Mobile holes (h⁺) in C4H18Cl6Hg3N2O2S2 (P-1) was studied in HSE06 + SOC (remark: The holes are so heavy that they may hop rather than move in bands, which the calculation assumes), where its S at carrier concentration 1e+18 cm⁻³ and T = 900 K equals 786 uV/K, its S at carrier concentration 1e+19 cm⁻³ and T = 900 K equals 588 uV/K, its S at carrier concentration 1e+20 cm⁻³ and T = 900 K equals 389 uV/K and its S at carrier concentration 1e+21 cm⁻³ and T = 900 K equals 191 uV/K.